Calculated properties

Crystal & Space group & Functional & States at the Fermi level [per eV per atom] \\
\hline
BrCl3Ir & Cc, monoclinic & r2SCAN+rVV10 & 0.31 \\
AlPdY4Zn2 & R-3m, rhombohedral & DFT-r2SCAN & 0.56 \\
Ga3Mg2V & Cmcm, orthorhombic & DFT-r2SCAN & 0.38 \\
Al3Au4Ba2In & P-4m2, tetragonal & DFT-r2SCAN & 0.58 \\
Ga2HfTa3 & Fmm2, orthorhombic & DFT-r2SCAN & 0.51 \\
BiPSc2 & R-3m, rhombohedral & DFT-r2SCAN & 0.27 \\
AgAu10Sr & Pmmm, orthorhombic & DFT-r2SCAN & 0.24 \\
Ca4Ga3Pd4 & C2/c, monoclinic & DFT-r2SCAN & 0.47 \\
Al3Au2Ca3 & Pnma, orthorhombic & DFT-r2SCAN & 0.58 \\
AlB8Mg2Ta & P6/mmm, hexagonal & DFT-r2SCAN & 0.16 \\
Sr3Rh7Ga2 & R-3m & DFT-r2SCAN & 0.35 \\
Co5Ga3Sn2 & Cmcm, orthorhombic & DFT-r2SCAN & 0.58 \\
MoN2Sc & R-3m, rhombohedral & DFT-r2SCAN & 0.22 \\
FrPaTe5Zr & Pmma, orthorhombic & r2SCAN+rVV10 & 0.19 \\
AsMo2P & Imm2, orthorhombic & DFT-r2SCAN & 0.64 \\
CrFe2Ir9 & P4/mmm, tetragonal & DFT-r2SCAN & 0.85 \\